Simulation summary

According to r2SCAN meta-GGA, Ru2CuZn (P4mm, #99) has an average Bader volume of Ru of 14.4 Å³, an average Bader volume of Cu of 11.8 Å³ and an average Bader volume of Zn of 11.6 Å³.
According to r2SCAN+rVV10, YSi2(10-11) (P6/mmm) on top of SnO2(100) (P42/mnm) (remark: this method failed a lab check: work of separation) has a W_sep of 1.85 J/m^2.
According to r2SCAN meta-GGA, Y4As2PSe (P2/m, #10) has an elastic tensor component C11 of 160 GPa, an elastic tensor component C12 of 41.1 GPa, an elastic tensor component C13 of 54.6 GPa, an elastic tensor component C22 of 160 GPa, an elastic tensor component C23 of 54.6 GPa and an elastic tensor component C33 of 145 GPa.
According to r2SCAN meta-GGA, NbSb2 (I4/mcm, #140) has an average imaginary part of the interband relative permittivity (800–2500 nm) of 20.
At the r2SCAN meta-GGA level, MgZn3 (R-3m) shows an abs. cross section per particle volume (small sphere in water, 400–700 nm) of 7.1 μm²/μm³ and an abs. cross section per particle volume (small sphere in water, 700–1350 nm) of 2.5 μm²/μm³.
According to r2SCAN meta-GGA, V2CrPt9 (P4/mmm, #123) has an ωp of 4.04 eV, a vF,rms of 3.24 ×10⁵ m/s, a ρλ of 11.2 ×10⁻¹⁶ Ω m², an ωp,min of 3.35 eV, a largest principal plasma frequency of 4.34 eV and a ρλ product along the best axis of 9.58 ×10⁻¹⁶ Ω m².
According to r2SCAN+rVV10, Co2HfNb4Se12 (C2/m, #12) has an average Bader volume of Co of 11.2 Å³, an average Bader volume of Hf of 17.4 Å³, an average Bader volume of Nb of 13.3 Å³ and an average Bader volume of Se of 26.9 Å³.
According to r2SCAN+rVV10, BaDyCuTe3 (Cmcm, #63) has an rms displacement u_rms of Cu along [100] at T = 298 K of 0.148 Å, a r.m.s. amplitude of vibration of copper parallel to the b axis at 298 K of 0.133 Å, an rms thermal displacement of Cu atoms parallel to c at 298 K of 0.138 Å, an rms displacement u_rms of Te along [100] at T = 298 K of 0.098 Å, a r.m.s. amplitude of vibration of tellurium parallel to the b axis at 298 K of 0.105 Å and an rms thermal displacement of Te atoms parallel to c at 298 K of 0.105 Å.
At the r2SCAN meta-GGA level, CeCoAl (C2/m) shows an atomic volume of 18 Å^3/atom.
At the r2SCAN+rVV10 level, Ba2AlSbTe5 (Pnma, #62) shows a ΔHf of -1.2 eV per atom.
At the r2SCAN meta-GGA level, SrMgNiGe2 (I-4m2, #119) shows a zz component of the Sr electric-field-gradient tensor in its principal axis system of 1.37 ×10²¹ V/m², an asymmetry parameter of the electric field gradient at Sr of 0.00, a size of the Sr NMR quadrupolar coupling CQ of 10.1 MHz, a highest nuclear quadrupole resonance frequency of strontium of 1.68 MHz, a zz component of the Mg electric-field-gradient tensor in its principal axis system of -0.20 ×10²¹ V/m² and an asymmetry parameter of the electric field gradient at Mg of 0.00.
At the r2SCAN+rVV10 level, Pb and Se on each other's sites in PbSe (Cmcm) (charge: 0) shows an E_f (close antisite pair) of 3.59 eV.
According to r2SCAN+rVV10, R-3m MoB2(10-14) on Pnma CaZrO3(001) has a minimum distance across the interface d_min of 1.44 Å and an interface dipole barrier of 2.02 eV.
According to r2SCAN+U, Mg2Ni3O8 (C2/m) has a hole effective mass perpendicular to the ab plane of 6.7 m_e, a hole mass along the a-axis of 8.9 m_e and a hole effective mass along [010] of 11 m_e.
At the r2SCAN+rVV10 level, BaNiPuSe3 (Cmcm, #63) shows a calculated VBM-to-CBM gap of the insulating spin channel of 1.29 eV.
According to r2SCAN meta-GGA, Cu2CdSiSe4 (Pmn21, #31) has a calculated smallest direct gap of 0.80 eV.